{"compound": "CdIrCa2C", "space_group": "P4/mmm", "method": "PET-OMat-S (machine-learned potential)", "volume of the unit cell (Z = 1) [Å³]": 104.3}
{"compound": "Al3Ga4P2As5", "space_group": "Imm2", "method": "PET-MAD-S 1.6 (machine-learned potential)", "volume of the unit cell (Z = 2) [Å³]": 619.4}